* glassy C-H-Si (25 at.% H and 18 at.% Si, balance C, density 2.700 g/cm³): r²SCAN+rVV10 (remark: a learned potential made the glass; the glass is under strong stress) P 14.5 GPa
* HfNiBC [#129]: r²SCAN ħω_p (intraband, unscreened) 4.86 eV, lowest unscreened intraband plasma energy over electric-field directions 4.25 eV, energy of the lowest plasmon mode 6.35 eV, localised surface plasmon Q factor (−ε1/ε2) for 633 nm light 0.23, solar absorptance at zero transmittance 45 %, luminous transmittance of a 10 nm thick film 32 %